{"formula": "Ta2V3Cu", "sg": "R-3m, #166", "xc": "r2SCAN+rVV10", "conventional cell volume (hexagonal axes) [Å³]": 259.7, "number of atoms in the cell": 18}